| crystal | space group | functional | cell volume V (hexagonal axes) [Å³] | number of atoms in the cell |
|---|---|---|---|---|
| strontium digermanide | #166 | SCAN | 238.9 | 9 |